Computed values

- Cd₃NaFr₄F₁₂ (space group Im3̄m, no. 229): r²SCAN total spin moment 1.0 μB per formula unit
- Cu₇Si (space group Fm3̄m, no. 225): r²SCAN total spin moment 0.00 μB per formula unit